1. Fe2GeI8 in C2/m: r2SCAN+U+rVV10 electric field gradient V$_{zz}$ at Fe -3.06 ×10²¹ V/m², η of the EFG at Fe 0.60, electric field gradient V$_{zz}$ at Ge 1.14 ×10²¹ V/m², η of the EFG at Ge 0.74, abs(C$_Q$) for Ge 5.41 MHz, highest Ge NQR frequency 0.861 MHz